{"formula": "trigonal Ge₂Sb₂Te₅(0001)/cubic PbSe(100), coincidence cell 2", "xc": "r²SCAN+rVV10 with HSE06 band edges", "barrier height for holes going from Ge₂Sb₂Te₅ to PbSe [eV]": -0.191, "barrier height for electrons going from PbSe to Ge₂Sb₂Te₅ [eV]": -0.169}
{"formula": "cubic NaCl(110)/monoclinic Ga₂O₃(100)", "xc": "r²SCAN+rVV10 with HSE06 band edges", "barrier height for holes going from NaCl to Ga₂O₃ [eV]": -0.340, "barrier height for electrons going from Ga₂O₃ to NaCl [eV]": 2.18}
{"formula": "monoclinic Al₂O₃(100)/tetragonal CuAlTe₂(103)", "xc": "r²SCAN+rVV10 with HSE06 band edges", "barrier height for holes going from Al₂O₃ to CuAlTe₂ [eV]": -3.27, "barrier height for electrons going from CuAlTe₂ to Al₂O₃ [eV]": 1.26}
{"formula": "trigonal MgBr₂(0001)/rhombohedral RbLaSe₂(0001)", "xc": "r²SCAN+rVV10 with HSE06 band edges", "barrier height for holes going from MgBr₂ to RbLaSe₂ [eV]": -5.13, "barrier height for electrons going from RbLaSe₂ to MgBr₂ [eV]": -2.54}
{"formula": "cubic CeO₂(110)/orthorhombic La₂TiO₅(001)", "xc": "r²SCAN+rVV10 with HSE06 band edges", "barrier height for holes going from CeO₂ to La₂TiO₅ [eV]": 0.241, "barrier height for electrons going from La₂TiO₅ to CeO₂ [eV]": -1.38}
{"formula": "monoclinic BiVO₄(010)/rhombohedral Sb₂Te₃(0001)", "xc": "r²SCAN+rVV10 with HSE06 band edges", "barrier height for holes going from BiVO₄ to Sb₂Te₃ [eV]": -2.76, "barrier height for electrons going from Sb₂Te₃ to BiVO₄ [eV]": 0.171}
{"formula": "tetragonal AgGaS₂(110)/tetragonal MgSiAs₂(110)", "xc": "r²SCAN+rVV10", "remark": "not checked against measurements", "barrier height for holes going from AgGaS₂ to MgSiAs₂ [eV]": -0.48, "barrier height for electrons going from MgSiAs₂ to AgGaS₂ [eV]": -0.35}
{"formula": "tetragonal Cs₂HgO₂(001)/cubic AlP(100)", "xc": "r²SCAN+rVV10 with HSE06 band edges", "barrier height for holes going from Cs₂HgO₂ to AlP [eV]": 1.26, "barrier height for electrons going from AlP to Cs₂HgO₂ [eV]": 2.40}
{"formula": "hexagonal MoS₂(0001)/rhombohedral ZnPdF₆(0001), coincidence cell 2", "xc": "r²SCAN+rVV10 with HSE06 band edges", "barrier height for holes going from MoS₂ to ZnPdF₆ [eV]": 3.14, "barrier height for electrons going from ZnPdF₆ to MoS₂ [eV]": 0.687}
{"formula": "P-4m2 AlInP2(112) [zincblende (110)] on P-4m2 InGaP2(100) [zincblende (110)], fit 4", "xc": "HSE06", "remark": "not checked against measurements", "barrier height for holes going from AlInP₂ to InGaP₂ [eV]": -0.26, "barrier height for electrons going from InGaP₂ to AlInP₂ [eV]": 0.13}
{"formula": "F-43m BeTe(100) on P-3m1 La2O2Se(01-11)", "xc": "r²SCAN+rVV10 with HSE06 band edges", "barrier height for holes going from BeTe to La₂O₂Se [eV]": 1.43, "barrier height for electrons going from La₂O₂Se to BeTe [eV]": 0.56}
{"formula": "rhombohedral CuAlO₂(01-12)/cubic TaRuSb(110)", "xc": "r²SCAN+rVV10 with HSE06 band edges", "barrier height for holes going from CuAlO₂ to TaRuSb [eV]": -1.65, "barrier height for electrons going from TaRuSb to CuAlO₂ [eV]": 0.60}
{"formula": "tetragonal CaCrO₄(101)/rhombohedral InGaZnO₄(11-20)", "xc": "r²SCAN+rVV10 with HSE06 band edges", "barrier height for holes going from CaCrO₄ to InGaZnO₄ [eV]": -1.08, "barrier height for electrons going from InGaZnO₄ to CaCrO₄ [eV]": -0.51}
{"formula": "C2/m HgCdO2(100) on P63/mmc InGaO3(10-12)", "xc": "r²SCAN+rVV10 with HSE06 band edges", "barrier height for holes going from HgCdO₂ to InGaO₃ [eV]": 1.46, "barrier height for electrons going from InGaO₃ to HgCdO₂ [eV]": 0.0175}
{"formula": "tetragonal MgGeAs₂(110)/tetragonal AlInP₂(100) [zincblende (110)]", "xc": "r²SCAN+rVV10", "remark": "not checked against measurements", "barrier height for holes going from MgGeAs₂ to AlInP₂ [eV]": 0.27, "barrier height for electrons going from AlInP₂ to MgGeAs₂ [eV]": -0.32}
{"formula": "TiO₂(101) (I4₁/amd)/cubic BaZrO₃(110)", "xc": "r²SCAN+rVV10 with HSE06 band edges", "barrier height for holes going from TiO₂ to BaZrO₃ [eV]": -0.00838, "barrier height for electrons going from BaZrO₃ to TiO₂ [eV]": -1.10}